When SrGe₂O₅ (space group C2/c, monoclinic) is calculated with r²SCAN, the wavenumber of the most intense infrared band is 719 cm-1, the intensity of the strongest IR band is 926 km/mol, the total infrared intensity is 5580 km/mol and the highest polar LO phonon frequency is 839 cm-1.
We ran r²SCAN on ZrSi₂O₆ (space group C2/c, monoclinic) and found that its wavenumber of the most intense infrared band is 824 cm-1, its intensity of the strongest IR band is 1838 km/mol, its total infrared intensity is 9065 km/mol and its highest polar LO phonon frequency is 1186 cm-1.
We ran r²SCAN on ScInS2 (space group P63/mmc) and found that its wavenumber of the most intense infrared band is 222 cm-1, its intensity of the strongest IR band is 1987 km/mol, its total infrared intensity is 3140 km/mol and its highest polar LO phonon frequency is 367 cm-1.
When YSeO₃F (space group P2₁/c, monoclinic) is calculated with r²SCAN, the wavenumber of the most intense infrared band is 742 cm-1, the intensity of the strongest IR band is 609 km/mol, the total infrared intensity is 3517 km/mol and the highest polar LO phonon frequency is 872 cm-1.
When V₃MgO₈ (space group C2/c, monoclinic) is calculated with r2SCAN+U and HSE06, the wavenumber of the most intense infrared band is 730 cm-1, the intensity of the strongest IR band is 2731 km/mol, the total infrared intensity is 13698 km/mol and the highest polar LO phonon frequency is 1062 cm-1.
When HfCaGeO₅ (space group C2/c, monoclinic) is calculated with r²SCAN, the wavenumber of the most intense infrared band is 544 cm-1, the intensity of the strongest IR band is 1266 km/mol, the total infrared intensity is 6873 km/mol and the highest polar LO phonon frequency is 843 cm-1.
We ran r2SCAN and HSE06 on BaAg(SeO3)2 (space group C2/c) and found that its wavenumber of the most intense infrared band is 643 cm-1, its intensity of the strongest IR band is 2560 km/mol, its total infrared intensity is 5689 km/mol and its highest polar LO phonon frequency is 847 cm-1.
When BiSe₂ (bismuth diselenide) (space group C2/m, monoclinic) is calculated with r2SCAN+rVV10 and r2SCAN, the wavenumber of the most intense infrared band is 57 cm-1, the intensity of the strongest IR band is 405 km/mol, the total infrared intensity is 994 km/mol and the highest polar LO phonon frequency is 193 cm-1.
When LiLa4NiO8 (space group Cmmm) is calculated with r2SCAN+U and HSE06, the wavenumber of the most intense infrared band is 266 cm-1, the intensity of the strongest IR band is 2591 km/mol, the total infrared intensity is 11565 km/mol and the highest polar LO phonon frequency is 725 cm-1.
We ran r2SCAN+rVV10 and r2SCAN on C10H26O6P2Sn (space group P-1) and found that its wavenumber of the most intense infrared band is 1166 cm-1, its intensity of the strongest IR band is 1474 km/mol, its total infrared intensity is 7484 km/mol and its highest polar LO phonon frequency is 3129 cm-1.
When ZnCu₂GeTeS₃ (space group Cm, monoclinic) is calculated with r²SCAN, the wavenumber of the most intense infrared band is 351 cm-1, the intensity of the strongest IR band is 288 km/mol, the total infrared intensity is 1697 km/mol and the highest polar LO phonon frequency is 364 cm-1.
We ran r²SCAN on Ag₃LiO₂ (space group Ibam, orthorhombic) and found that its wavenumber of the most intense infrared band is 430 cm-1, its intensity of the strongest IR band is 724 km/mol, its total infrared intensity is 2164 km/mol and its highest polar LO phonon frequency is 533 cm-1.